DFT results

Calculations on AgPd₅Mg₂ (space group #139) with r2SCAN yield a wavelength of the reflectance dip of 710 nm and a reflectance R(λ_dip) of 54 %.

With r2SCAN and r2SCAN+rVV10, we obtain for NdCsTe₂ (space group #166) a high-frequency dielectric constant of 5.96, a lattice contribution to the static dielectric constant of 6.53, an optical index n of 2.44, a birefringence magnitude of 0.325, a R (below Eg) of 0.176 and an electronic polarisability of 24.5 Å³ per formula unit.

Calculations on the (101̄0) face of MgK₆O₄ (space group #186) (K-terminated, with 2 K beneath, from the bulk band edges) with HSE06 (remark: The ionisation energy lies outside the usual range, so it may be wrong) yield a surface ionization energy of 2.21 eV.

Calculations on arsenic dioxide (space group #7) with r2SCAN+rVV10 yield a distance to the convex hull of 50 meV per atom, a cohesive energy of 4.15 eV per atom and a calculated density of 4.27 g/cm3.

Calculations on PtIr₅Ti₆ (space group #12) with r2SCAN yield a 3d-projected electron count per Ti site in the occupied bands of 2.8, an occupied Ti 3d band centre relative to EF of -2.70 eV, a 5d-projected electron count per Ir site in the occupied bands of 8.0, an occupied Ir 5d band centre relative to EF of -3.59 eV, a 5d-projected electron count per Pt site in the occupied bands of 8.9 and an occupied Pt 5d band centre relative to EF of -4.50 eV.

Calculations on Ba8Ni2Ag (space group C2/m) with r2SCAN yield a Bader volume averaged over Ba sites of 50.3 Å3, a Bader volume averaged over Ni sites of 40.7 Å3 and a Bader volume averaged over Ag sites of 57.0 Å3.

Calculations on BiHf/a-ZrO₂ with r2SCAN (remark: a learned potential made the glass; this method failed a lab check: effective work function on HfO₂) yield an effective workfunction Φ_eff of 3.65 eV.

Calculations on Ca₂CN₂F₂ (space group #164) (temperature: 300 K) with r2SCAN yield an a-axis lattice thermal conductivity of a single 100 nm grain of 7.0 W m-1 K-1, a single-grain lattice thermal conductivity κl (b axis, 100 nm grain) of 7.0 W m-1 K-1 and a lattice thermal conductivity along the c axis within a single 100 nm grain of 4.1 W m-1 K-1.